Within r²SCAN, tetragonal O7Si2Sr2Zn (P-42_1m, No. 113) (temp. 600 K) is found to have a frequency below which heat is carried (50%) of 48 cm-1 and a frequency below which heat is carried (90%) of 210 cm-1.
tetragonal GdLiSe2 (I4_1/amd, No. 141) was studied in r²SCAN shifted to the HSE06 gap, where its calculated onset above band gap equals 0.53 eV, its onset of direct absorption at 10 per μm equals 3.11 eV, its direct absorption at 589 nm equals 0.00 per μm and its efficiency of an ideal solar cell 0.5 μm thick by direct absorption equals 5.0 %.
Within r²SCAN+rVV10, triclinic C14H16CuN4O5 (P-1, No. 2) is found to have a field gradient Vzz (Cu) of -17.8 ×10²¹ V/m², a field gradient's asymmetry (Cu) of 0.05, a quadrupole coupling size (Cu) of 94.7 MHz and a highest NQR line (Cu) of 47.4 MHz.
triclinic BrCl2In (P-1, No. 2) was studied in r²SCAN+rVV10, where its hole density of states mass equals 7.6 m_e, its effective density of valence states at 300 K equals 5.3e+20 per cm³ and its distance to the next valence band equals 0.00 eV.
Lithium incorporated on the beryllium sublattice in β-BeO was studied in r²SCAN with HSE06 band edges (remark: further charges may be stable), where its emission width at 300 K (electron capture at charge 0) equals 0.95 eV.
monoclinic C6H8N2O (P2_1/c, No. 14) was studied in r²SCAN+rVV10 shifted to the HSE06 gap, where its onset of direct absorption at 1 per μm equals 4.34 eV, its calculated onset above band gap equals 0.07 eV, its onset of direct absorption at 10 per μm equals 4.46 eV, its direct absorption at 589 nm equals 0.00 per μm and its efficiency of an ideal solar cell 0.5 μm thick by direct absorption equals 0.0 %.
Pd substituting for Ge in FeGe2 (I4/mcm) (1 in 16) was studied in r²SCAN, where its lattice constant a equals 5.952 Å, its lattice constant c equals 4.880 Å, its mean distance from the doped site to its 15 nearest neighbours equals 2.887 Å and its change in volume per atom equals 0.344 %.
a-La0.88Si0.12O1.17N0.26 was studied in r²SCAN+rVV10 (remark: a learned potential made the glass), where its Cahill-Pohl minimum thermal conductivity at 300 K equals 0.68 W/(m K), its Cahill-Pohl minimum thermal conductivity at high temperature equals 0.73 W/(m K), its longitudinal speed of sound equals 4.34 km/s and its transverse speed of sound equals 2.18 km/s.